Calculated properties

[r2SCAN meta-GGA] O4 Sc4 Se3 in Amm2: conventional cell volume = 336.2 Å³, number of atoms in the cell = 22
[r2SCAN meta-GGA] B1 La1 N1 Ni1 in P4/nmm: conventional cell volume (8 atoms) = 103.7 Å³
[r2SCAN+rVV10] Cl2 N2 S2 Zr3 in P3̄m1: conventional cell volume (Z = 1) = 174.2 Å³
[DFT (PBE)] Mo1 Nb1 Si6 Ta1 in P2: conventional cell volume (9 atoms) = 129.1 Å³